Ga2Ge2As (I41/amd) was studied in DFT (r2SCAN), where its conventional cell volume (20 atoms) equals 459.0 Å³.
monoclinic Al9Ir3Sr2 (#15) was studied in DFT (r2SCAN), where its cell volume equals 988.4 Å³, its number of formula units Z equals 4 and its volume per atom equals 17.65 Å³.
(H3O)2Ca(SO4)2 (P-1) was studied in r2SCAN+D3, where its unit cell volume equals 214.3 Å³, its number of formula units Z equals 1 and its volume per atom equals 11.28 Å³.
Within AM05, CsCl-type InRh (Pm-3m) is found to have a volume of the conventional unit cell of 32.42 Å³, a number of atoms in the cell of 2 and a volume per atom of 16.21 Å³.
tetragonal CdHgSe4Ti (#82) was studied in PET-MAD-S 1.6 (machine-learned potential), where its cell volume equals 392.4 Å³ and its number of atoms in the cell equals 14.
Within r2SCAN+rVV10, hexagonal CdLiP (#186) is found to have a unit cell volume (6 atoms) of 111.7 Å³ and a volume per atom of 18.61 Å³.
C40 Si2V was studied in HSE12s, where its volume of the conventional unit cell equals 110.3 Å³ and its number of formula units Z equals 3.
Within hybrid DFT (HSE06), CdHfF6 (Fm-3m) is found to have a volume of the unit cell (Z = 4) of 608.0 Å³ and a volume per atom of 19.00 Å³.